orthorhombic calcium diselenite (Pbca, No. 61), Ca_i center by r2SCAN with HSE06 band edges (remark: further charges may be stable) → unpaired electron number in the q = +2 state 0.00, unpaired electron number in the q = +1 state 1, unpaired electron number in the q = 0 state 0.00
monoclinic Na3BP2 (P2_1/c, No. 14), C_P center, site 4e at 0.45 0.06 0.73 by r2SCAN with HSE06 band edges (remark: further charges may be stable) → unpaired electron number in the q = 0 state 1, unpaired electron number in the q = -1 state 0.00
monoclinic YBiSe3 (P2_1/m, No. 11), Bi_i center by r2SCAN+rVV10 with HSE06 band edges → unpaired electron number in the q = +3 state 0.00, unpaired electron number in the q = +2 state 1, unpaired electron number in the q = +1 state 0.00
beta-Ca3Al2N4, Mn_Al center by r2SCAN with HSE06 band edges → unpaired electron number in the q = +3 state 1, unpaired electron number in the q = +2 state 2, unpaired electron number in the q = +1 state 3, unpaired electron number in the q = 0 state 4, unpaired electron number in the q = -1 state 5
CdZnS2 (P-4m2), Ni on Zn's site by r2SCAN with HSE06 band edges → unpaired electron number in the q = +1 state 3, unpaired electron number in the q = 0 state 2, unpaired electron number in the q = -1 state 1
RbMgAsI6 (P312), Mg on As's site by r2SCAN+rVV10 with HSE06 band edges (remark: further charges may be stable) → unpaired electron number in the q = 0 state 1, unpaired electron number in the q = -1 state 0.00
HgCd2Te3 (Cmc21), Te on Hg's site by r2SCAN+rVV10 with HSE06 band edges → unpaired electron number in the q = +2 state 0.00, unpaired electron number in the q = +1 state 1, unpaired electron number in the q = 0 state 0.00, unpaired electron number in the q = -2 state 0.00
tetragonal Mg2Zn3SeS4 (I-4m2, No. 119), Li_Mg center by r2SCAN with HSE06 band edges (remark: further charges may be stable) → unpaired electron number in the q = 0 state 1, unpaired electron number in the q = -1 state 0.00
orthorhombic rubidium cadmium chloride (Pnma, No. 62), Y_Cd center by r2SCAN+rVV10 with HSE06 band edges → unpaired electron number in the q = +1 state 0.00, unpaired electron number in the q = 0 state 1, unpaired electron number in the q = -1 state 0.00
melilite-type Ba2MgGe2O7, Ni_Mg center by r2SCAN with HSE06 band edges → unpaired electron number in the q = +1 state 3, unpaired electron number in the q = 0 state 2, unpaired electron number in the q = -1 state 1
orthorhombic tantalum oxyphosphate (Pnma, No. 62), V_O center, site 4a at 0 0 0 by r2SCAN with HSE06 band edges (remark: further charges may be stable; By its imaginary polar vibration the perfect crystal would distort at 0 K, and these numbers are for the undistorted form) → unpaired electron number in the q = +2 state 0.00, unpaired electron number in the q = +1 state 1, unpaired electron number in the q = 0 state 0.00
rutile hafnia, Hf_i center by r2SCAN with HSE06 band edges (remark: further charges may be stable) → unpaired electron number in the q = -4 state 0.00
monoclinic MgTa2Ir3Sb3 (Cc, No. 9), O_Sb center, site 4a at 0.27 0.42 0.75 by r2SCAN with HSE06 band edges (remark: further charges may be stable) → unpaired electron number in the q = 0 state 1, unpaired electron number in the q = -1 state 0.00, unpaired electron number in the q = -3 state 0.00
cryolite-type sodium hexafluoroscandate, Sc_i center by r2SCAN with HSE06 band edges → unpaired electron number in the q = +3 state 0.00, unpaired electron number in the q = +2 state 1, unpaired electron number in the q = 0 state 1
hexagonal Ca3SbBO3 (P6_3/mmc, No. 194), V_B center by r2SCAN with HSE06 band edges (remark: further charges may be stable) → unpaired electron number in the q = -2 state 1, unpaired electron number in the q = -3 state 0.00
SrCF (C2/m), F vacancy by r2SCAN with HSE06 band edges → unpaired electron number in the q = +1 state 0.00, unpaired electron number in the q = 0 state 1